DFT results

crystal  symmetry  theory  colour CIELAB (L*)  colour CIELAB (a*)  colour CIELAB (b*)  colour CIELAB (C*)
SrCuIn  #12  r²SCAN  81  -4  12  12